First-principles data

Crystal & Space group & Method & Remark & Net moment per formula unit [μB] \\
\hline
Au$_{5}$Mo & Cmmm, orthorhombic & HSEsol & not the ground state & 3.44 \\
Ac$_{2}$Rb$_{2}$S$_{3}$Se & Pm, monoclinic & r2SCAN+rVV10 & - & 0.00 \\
As$_{2}$BiSr & C2/m, monoclinic & r2SCAN & - & 0.00 \\
Ge$_{3}$O$_{8}$Pt & Pnn2, orthorhombic & r2SCAN & - & 0.00 \\